Computed values

DFT-PBEsol predicts that monoclinic Fe4PtNi5 (C2/m, #12) has a net moment per formula unit of 14.21 μB. r2SCAN+rVV10 predicts that tetragonal KCuS (I4/mmm, #139) has a net moment per formula unit of 0.00 μB.